DFT results

Ru2InSn (P4/mmm) was studied in DFT (r2SCAN), where its modulus of the indium nuclear quadrupole coupling e²Qq/h equals 31.8 MHz, its highest nuclear quadrupole resonance frequency of indium equals 5.30 MHz, its principal EFG component Vzz at the Sn site equals -1.85 ×10²¹ V/m² and its EFG asymmetry (Sn) equals 0.00. PrVGe3 (P63/mmc) was studied in DFT (r2SCAN), where its modulus of the germanium nuclear quadrupole coupling e²Qq/h equals 13.0 MHz and its highest nuclear quadrupole resonance frequency of germanium equals 2.12 MHz. Cu1 O1 Sb1 Se2 Sr1 (P21/m) was studied in DFT (r2SCAN), where its modulus of the copper nuclear quadrupole coupling e²Qq/h equals 8.12 MHz, its highest nuclear quadrupole resonance frequency of copper equals 4.41 MHz, its principal EFG component Vzz at the Sb site equals -25.5 ×10²¹ V/m², its EFG asymmetry (Sb) equals 0.17, its modulus of the antimony nuclear quadrupole coupling e²Qq/h equals 335 MHz and its highest nuclear quadrupole resonance frequency of antimony equals 100 MHz. Ba1 Br6 K2 Mg1 (P21/c) was studied in r²SCAN+rVV10, where its modulus of the barium nuclear quadrupole coupling e²Qq/h equals 6.95 MHz, its highest nuclear quadrupole resonance frequency of barium equals 3.90 MHz, its principal EFG component Vzz at the Mg site equals 0.23 ×10²¹ V/m², its EFG asymmetry (Mg) equals 0.93, its modulus of the magnesium nuclear quadrupole coupling e²Qq/h equals 1.09 MHz and its highest nuclear quadrupole resonance frequency of magnesium equals 0.291 MHz. Within DFT (r2SCAN), Al2 Au1 Hf2 (P4/mbm) is found to have a modulus of the aluminum nuclear quadrupole coupling e²Qq/h of 5.25 MHz and a highest nuclear quadrupole resonance frequency of aluminum of 1.57 MHz. La1 Ni1 Pd1 Y1 (Amm2) was studied in DFT (r2SCAN), where its modulus of the palladium nuclear quadrupole coupling e²Qq/h equals 132 MHz and its highest nuclear quadrupole resonance frequency of palladium equals 38.0 MHz. Within DFT (r2SCAN), chalcopyrite ZnGeP2 (I-42d) is found to have a modulus of the germanium nuclear quadrupole coupling e²Qq/h of 0.106 MHz, a highest nuclear quadrupole resonance frequency of germanium of 0.018 MHz, a principal EFG component Vzz at the P site of -7.42 ×10²¹ V/m² and an EFG asymmetry (P) of 0.79. Ga2 Sr4 Zn1 (I4/mmm) was studied in DFT (r2SCAN), where its modulus of the zinc nuclear quadrupole coupling e²Qq/h equals 6.71 MHz, its highest nuclear quadrupole resonance frequency of zinc equals 2.01 MHz, its principal EFG component Vzz at the Ga site equals -4.86 ×10²¹ V/m², its EFG asymmetry (Ga) equals 0.72, its modulus of the gallium nuclear quadrupole coupling e²Qq/h equals 20.1 MHz and its highest nuclear quadrupole resonance frequency of gallium equals 10.9 MHz. Within DFT (r2SCAN), Na2AlF5 (Cmcm) is found to have a modulus of the aluminum nuclear quadrupole coupling e²Qq/h of 7.33 MHz and a highest nuclear quadrupole resonance frequency of aluminum of 2.19 MHz. Cl8 In2 Np1 Sr1 (P2/m) was studied in r²SCAN+rVV10, where its modulus of the indium nuclear quadrupole coupling e²Qq/h equals 21.1 MHz and its highest nuclear quadrupole resonance frequency of indium equals 3.50 MHz. Ba1 Co2 Ge2 (I4/mmm) was studied in DFT (r2SCAN), where its modulus of the cobalt nuclear quadrupole coupling e²Qq/h equals 15.7 MHz, its highest nuclear quadrupole resonance frequency of cobalt equals 3.37 MHz, its principal EFG component Vzz at the Ge site equals 8.22 ×10²¹ V/m², its EFG asymmetry (Ge) equals 0.21, its modulus of the germanium nuclear quadrupole coupling e²Qq/h equals 39.0 MHz and its highest nuclear quadrupole resonance frequency of germanium equals 6.47 MHz. Cs2 O19 Si8 Zn2 (C2) was studied in DFT (r2SCAN), where its modulus of the zinc nuclear quadrupole coupling e²Qq/h equals 15.1 MHz and its highest nuclear quadrupole resonance frequency of zinc equals 4.19 MHz. KLiWO4·H2O (Pbca) was studied in DFT (r2SCAN), where its modulus of the lithium nuclear quadrupole coupling e²Qq/h equals 0.054 MHz, its highest nuclear quadrupole resonance frequency of lithium equals 0.028 MHz, its principal EFG component Vzz at the W site equals -4.54 ×10²¹ V/m² and its EFG asymmetry (W) equals 0.75. Within DFT (r2SCAN), Cd1 F8 K2 La1 (Pmmm) is found to have a modulus of the lanthanum nuclear quadrupole coupling e²Qq/h of 36.9 MHz, a highest nuclear quadrupole resonance frequency of lanthanum of 7.10 MHz, a principal EFG component Vzz at the Cd site of -5.99 ×10²¹ V/m² and an EFG asymmetry (Cd) of 0.56. Within DFT (r2SCAN), RbCa(CO3)F (P-62m) is found to have a modulus of the calcium nuclear quadrupole coupling e²Qq/h of 1.84 MHz, a highest nuclear quadrupole resonance frequency of calcium of 0.388 MHz, a principal EFG component Vzz at the F site of 0.70 ×10²¹ V/m² and an EFG asymmetry (F) of 0.77. Within r²SCAN+U, Ca1 Fe2 H1 O12 P3 (P21/c) is found to have a modulus of the hydrogen nuclear quadrupole coupling e²Qq/h of 0.234 MHz and a highest nuclear quadrupole resonance frequency of hydrogen of 0.182 MHz. Within DFT (r2SCAN), Cu5 Ga2 Sr1 (Immm) is found to have a modulus of the gallium nuclear quadrupole coupling e²Qq/h of 25.8 MHz and a highest nuclear quadrupole resonance frequency of gallium of 13.3 MHz. Within DFT (r2SCAN), Ga1 Ge1 Sc1 Y1 (Amm2) is found to have a modulus of the germanium nuclear quadrupole coupling e²Qq/h of 20.2 MHz and a highest nuclear quadrupole resonance frequency of germanium of 3.14 MHz.